First-principles data

Calculations on silver tetrathioarsenate (space group I-42m) with r2SCAN yield a unit cell volume of 362.9 Å³ and a number of atoms in the cell of 16.
Calculations on Cu3NiO(PO4)2 (space group P21/c) with r2SCAN+U yield a unit cell volume (Z = 4) of 636.6 Å³.
With r2SCAN+rVV10, we obtain for hafnium(IV) selenite (space group P21/c) a unit cell volume (Z = 2) of 273.6 Å³.
Calculations on Ru3Ga2B2 (space group Cmmm) with HSE06 yield a unit cell volume (Z = 2) of 156.7 Å³.
With r2SCAN, we obtain for KTaB2O6 (space group Pna21) a unit cell volume (40 atoms) of 527.2 Å³.
With r2SCAN+rVV10, we obtain for LiPb2SbTe4 (space group P2/m) a unit cell volume (8 atoms) of 247.4 Å³ and a volume per atom of 30.93 Å³.
Calculations on Cr3NiB3 (space group Cmcm) with r2SCAN yield a unit cell volume of 245.3 Å³, a number of atoms in the cell of 28 and a volume per atom of 8.760 Å³.
With r2SCAN+rVV10, we obtain for Sr2MnReO6 (space group P21/c) a unit cell volume (20 atoms) of 247.6 Å³ and a volume per atom of 12.38 Å³.
With r2SCAN, we obtain for YZr3Pt4Sn3Sb (space group P-43m) a unit cell volume (12 atoms) of 265.8 Å³ and a volume per atom of 22.15 Å³.
With PBEsol+U, we obtain for C15 LaOs2 a unit cell volume (24 atoms) of 449.4 Å³.
With r2SCAN, we obtain for FrRb2TaTe4 (space group I-42m) a unit cell volume (16 atoms) of 742.3 Å³.
With r2SCAN+rVV10, we obtain for BaBi4O6Cl2 (space group I4/mmm) a unit cell volume (Z = 2) of 485.7 Å³.
Calculations on NaCaCl3 (space group R3c) with HSE06 yield a unit cell volume (hexagonal axes) of 804.1 Å³ and a number of formula units Z of 6.
Calculations on Li2TiSiO5 (space group P1) with r2SCAN yield a unit cell volume of 180.2 Å³, a number of atoms in the cell of 18 and a volume per atom of 10.01 Å³.
Calculations on Re3Ge7 (space group Cmcm) with r2SCAN yield a unit cell volume of 645.2 Å³ and a number of atoms in the cell of 40.
Calculations on ZnGaSn (space group Fmmm) with r2SCAN yield a unit cell volume of 492.7 Å³ and a number of formula units Z of 8.